According to rVV10, Sr₂H₄SeS₃ (Cm) (uniaxial strain ε = -3% along [001]) has a calculated Eg^dir of 3.050 eV.

At the HSE06 hybrid DFT level, CsK₂AsO₄ (I4̄2m) (at p = 10 GPa) shows a calculated Eg^dir of 6.128 eV.

At the WC level, cubic K2SnCl6 (Fm-3m) shows a calculated Eg^dir of 1.919 eV.

According to N12-SX, GaGeTe3 (P-31m) has a calculated Eg^dir of 0.731 eV.

At the GW (G0W0 from HSE06) level, Cd₂MgSTe₂ (Imm2) shows a calculated Eg^dir of 2.103 eV.

At the M05 level, SrIn2O4 (Pnma) shows a calculated Eg^dir of 4.513 eV. As measured, SrIn2O4 (Pnma) has a band gap of 3.6 eV (tunnel structure).

At the HSE06 hybrid DFT level, CaSiF6 (R-3) (+2% uniaxial strain along [0001]) shows a calculated Eg^dir of 9.745 eV and a median optical excitation energy of 20.00 eV.

At the r2SCAN meta-GGA level, Pb₂YNbO₆ (C2/m) shows a calculated Eg^dir of 2.623 eV.

At the HSE06 hybrid DFT level, calcium titanate-type magnesium aluminate (uniaxial ε_[001] = +1%, ε⊥ = 0) shows a calculated Eg^dir of 6.984 eV.

According to SCAN, B₅AlN₄P₂ (R3) has a calculated Eg^dir of 2.952 eV.

At the r2SCAN meta-GGA level, ordered Ga₀.₇₅Al₀.₂₅P₀.₂₅As₀.₇₅ (Amm2) (+1.5% (001) biaxial strain) shows a calculated Eg^dir of 1.200 eV.

At the DFT-LDA level, BaCdTiSe₄ (P2₁/m) (using the BaSrTiSe₄ cell parameters) (remark: doubtful: a control may not isolate what it is meant to, or may not be quite as described) shows a calculated Eg^dir of 1.145 eV.

At the HSE06+D3(BJ) level, C₅H₁₀CdN₄O₄S₂ (P2₁2₁2₁) (at p = 4 GPa) shows a calculated Eg^dir of 5.317 eV.

According to DD-r2SCANH, C₁₆H₈N₂ (P1̄) (at p = 3 GPa) has a calculated Eg^dir of 2.531 eV.

At the HSE06 hybrid DFT level, the (11-20) surface of CdZn2S3 (R3m) (3.9 Å film) shows a calculated Eg^dir of 3.720 eV.

According to HSE06 hybrid DFT, Mg₃Al₂SiO₈ (Cm) (+1% (010) biaxial strain, out-of-plane dimension fixed) has a calculated Eg^dir of 5.325 eV.

According to vdW-DF2, Ag₃PTe₂S₂ (Pc) has a calculated Eg^dir of 1.067 eV.

According to mBJ, ordered GaP₀.₈As₀.₂ (I4̄) has a calculated Eg^dir of 2.652 eV. Measurements on GaP0.8As0.2 (alloy, F-43m) find a smallest direct gap of 2.44 eV (polycrystal, 1e+17 carriers per cm³, 300 K, electroreflectance).

At the QSGW level, CsRhSe2 (R3m) shows a calculated Eg^dir of 2.340 eV.

According to HSE06 hybrid DFT, Mg₂ZnGeO₄ (C2/m) has a calculated Eg^dir of 3.623 eV and a median optical excitation energy of 7.909 eV.

At the DFT (PBEsol) level, Sr₂OIBr (Ima2) (+0.75% (100) biaxial strain) shows a calculated Eg^dir of 3.371 eV.

According to B3LYP, C₄H₇BrClNS₂ (Cc) (at p = 2 GPa) has a calculated Eg^dir of 3.948 eV.

According to DD-PBE0, ZnGa₄P₄S (R3m) has a calculated Eg^dir of 2.254 eV.

At the HSE06 hybrid DFT level, Pb₃Sn₃SeS₅ (Cm) (-0.75% (100) biaxial strain) shows a calculated Eg^dir of 1.274 eV, a strain energy per atom of 0.496 meV atom⁻¹ and a direction-averaged in-plane stress σip (positive for tension) of -0.404 GPa.